monoclinic LaK3Sb2Te6 (space group C2/m) by r2SCAN+rVV10 -> size of the Sb NMR quadrupolar coupling CQ 21.9 MHz, highest pure quadrupole resonance frequency of antimony 6.55 MHz
TaMoNi6 (space group Pmm2) by DFT-r2SCAN -> size of the Mo NMR quadrupolar coupling CQ 1.64 MHz, highest pure quadrupole resonance frequency of molybdenum 0.443 MHz
monoclinic MgBiKSe3 (space group P21/m) by r2SCAN+rVV10 -> size of the Bi NMR quadrupolar coupling CQ 146 MHz, highest pure quadrupole resonance frequency of bismuth 24.3 MHz, Vzz(Mg) 0.69 ×10²¹ V/m², (Vxx − Vyy)/Vzz at the Mg site 0.38, size of the Mg NMR quadrupolar coupling CQ 3.31 MHz, highest pure quadrupole resonance frequency of magnesium 0.967 MHz
rhombohedral ZnCuCo2Sc4 (space group R-3m) by DFT-r2SCAN -> size of the Cu NMR quadrupolar coupling CQ 0.855 MHz, highest pure quadrupole resonance frequency of copper 0.427 MHz, Vzz(Zn) -0.22 ×10²¹ V/m², (Vxx − Vyy)/Vzz at the Zn site 0.00, size of the Zn NMR quadrupolar coupling CQ 0.644 MHz, highest pure quadrupole resonance frequency of zinc 0.193 MHz